Calculated properties

Ta₂Nb₂GeSi (P4mm)
functional: DFT (PBEsol)
theoretical bandgap energy: 0.00 eV